Calculated properties

## CsCu2I3 (Cmcm)
revPBE+D3 results
cell volume: 801.8 Å³
number of atoms in the cell: 24

## BeSiP2 (I-42d)
optB86b-vdW results
conventional cell volume: 267.4 Å³
number of formula units Z: 4
volume per atom: 16.71 Å³

## NiMnO3 (R3c)
r2SCAN+U results
cell volume (hexagonal axes): 281.7 Å³
number of atoms in the cell: 30

## In2SnBi2 (C2/m)
r2SCAN+SOC results
volume of the unit cell: 601.2 Å³
number of formula units Z: 4
volume per atom: 30.06 Å³

## K3Pb2PaO6 (P-3m1)
r²SCAN results
unit cell volume: 235.2 Å³
number of atoms in the cell: 12

## AgNb2S4 (P3m1)
r2SCAN+rVV10 results
volume of the unit cell (7 atoms): 131.7 Å³
volume per atom: 18.81 Å³

## Nb6VPd (I4/mmm)
PBEsol results
conventional cell volume (16 atoms): 266.4 Å³

## Mg2Rh (C2/m)
PET-MAD-S 1.6 (machine-learned potential) results
cell volume: 99.69 Å³
number of atoms in the cell: 6

## Ba2ZrSnN4 (I-4)
r²SCAN results
volume of the conventional unit cell (16 atoms): 306.9 Å³
volume per atom: 19.18 Å³

## AsIO5 (Cc)
r²SCAN results
cell volume V: 425.6 Å³
number of formula units Z: 4

## Cu2HgGeS4 (Pc)
HSE06 results
unit-cell volume: 324.3 Å³
number of formula units Z: 2
volume per atom: 20.27 Å³

## V11MnGa6N6 (P31m)
r²SCAN results
conventional cell volume (24 atoms): 281.3 Å³
volume per atom: 11.72 Å³

## KRbLaYTe4 (P2/m)
r2SCAN+rVV10 results
volume of the unit cell: 302.8 Å³
number of atoms in the cell: 8
volume per atom: 37.86 Å³

## BaAg2MgV2O8 (P-3)
r²SCAN results
unit cell volume: 189.6 Å³
number of formula units Z: 1
volume per atom: 13.54 Å³

## Sc4Se3STe2 (C2)
HSE06 results
unit cell volume (20 atoms): 529.8 Å³

## CsLaO2 (P4mm)
PBE results
remark: doubtful: it relaxed to a cell whose proportions differ from the given one's by over 8%
unit cell volume: 100.7 Å³
number of atoms in the cell: 4

## BiInHf2O8 (P2)
r²SCAN results
volume of the unit cell (12 atoms): 151.9 Å³

## CaHgO2 (R-3m)
r²SCAN results
unit cell volume (hexagonal axes): 207.0 Å³
number of formula units Z: 3

## FePtCo6 (P4/mmm)
EAM (force field) results
unit cell volume (8 atoms): 92.01 Å³

## Ag2S4O13 (C2)
r2SCAN+rVV10 results
unit cell volume (38 atoms): 548.0 Å³
volume per atom: 14.42 Å³

## Sn2BNSe2 (P21)
r2SCAN+rVV10 results
cell volume V (Z = 4): 553.7 Å³

## Cs2VI3F (Immm)
HSE06 results
volume of the unit cell (Z = 2): 526.2 Å³

## MnAu3In (P21/m)
PBEsol results
conventional cell volume (Z = 2): 171.6 Å³

## zircon-type ScPO4 (I41/amd)
PET-OMAD-S (machine-learned potential) results
unit cell volume (Z = 4): 251.2 Å³